Calculated properties

At the r2SCAN+rVV10 level, Ti(0001) on top of NiSb(10-10) shows a work of separation W_sep of 2.99 J/m², a shortest nearest-neighbor distance across the interface of 2.46 angstrom and a work function of Ti minus that of NiSb of -0.09 eV. At the r²SCAN level, orthorhombic Cu2GeSe3 [Imm2] (at 300 K) shows a 50% thermal conductivity accumulation frequency of 32 1/cm and a 90% thermal conductivity accumulation frequency of 79 1/cm. According to r2SCAN+rVV10 with HSE06 band edges, a Be vacancy defect (Vac_Be) in BeTe4Zn3 [P-43m] (growth conditions giving the lowest defect formation energy) (remark: further charges may be stable) has a formation energy with the Fermi level at midgap of -0.27 eV. According to HSE, AcNa4O4 [C2/m] has a largest sphere-integrated O moment magnitude of 0.44 μ_B. According to r²SCAN, AuIn5Rh4 [P4/mmm] has a bare conduction-electron plasma energy Ep of 5.08 eV, a minimum principal-axis bare plasma energy ħω_p,min of 4.91 eV, an energy of the lowest-lying plasmon of 12.92 eV, a plasmonic figure of merit −ε′/ε″ at 633 nm of 0.18, an αs (opaque sample) of 40 % and a luminous transmittance T_lum for a 10 nm thin film of 31 %. According to r2SCAN+rVV10 with HSE06 band edges, N substituting for Se (N_Se) in Pd3Rb2Se4 [Fddd] has a ZPL energy for hole capture by the -1 charge state of 0.99 eV, a lattice reorganization energy λ (h⁺ capture, initial q = -1) of 0.40 eV, a mean phonon energy of the q → q + 1 hole-capture transition with q = -1 of 37 meV, a classical activation energy for non-radiative capture of a hole by the defect with charge -1 of 0.22 eV, a free-to-bound emission peak (radiative hole capture, initial q = -1) of 0.59 eV and an emission linewidth at 300 K for hole capture by the -1 charge state of 0.37 eV. According to r²SCAN, Ag3BiS3 [R3c] has an enthalpy of formation of -0.2 eV atom⁻¹. At the TPSS level, B2CrMn [Amm2] (remark: doubtful: it includes the strain energy of another functional's geometry) shows an enthalpy of formation of -0.5 eV atom⁻¹.